DFT results

With r²SCAN, we obtain for In₂Ba₂O₅ in #46 (absolute temperature 300 K) a frequency below which heat is carried (50%) of 41 cm-1 and a frequency below which heat is carried (90%) of 162 cm-1.
With r²SCAN, we obtain for Sc₂Te in #139 (-1.5% biaxial strain parallel to (001)) a lowest optical phonon at the zone centre (negative if imaginary) of 90.97 cm⁻¹.
With r²SCAN, we obtain for Al₂Ag₂SeS₃ in #5 (absolute temperature 300 K) a median free path (heat carriers) of 6.4 nm, a median speed (heat carriers) of 1.6 km/s and a median lifetime (heat carriers) of 4.7 ps.
With r²SCAN, we obtain for Ir₂Hf₂La in #139 a width of hyperbolic range of 0.00 eV and a mean interband ε2 from 800 to 2500 nm of 27.
Calculations on CsPuAs₂O₈ in #147 with r²SCAN+U yield a mean Bader charge (Cs) of 0.92 e, a mean Bader charge (Pu) of 2.78 e, a mean Bader charge (As) of 2.82 e and a mean Bader charge (O) of -1.17 e.
Calculations on Mn₂ZnF₆ in #136 (absolute temperature 300 K) with r²SCAN+U yield a frequency below which heat is carried (50%) of 75 cm-1 and a frequency below which heat is carried (90%) of 191 cm-1.
Calculations on the point defect Seᵢ in Ca₃SeS₂ in #164 with r²SCAN with HSE06 band edges yield a transition level above valence band (+2/+1) of 0.29 eV, a transition level below conduction band (+2/+1) of 2.82 eV, a transition level above valence band (+1/0) of 0.52 eV and a transition level below conduction band (+1/0) of 2.59 eV.
Calculations on CdHg2ZnTe4 in R3m with HSE yield a computed smallest direct gap of 0.684 eV.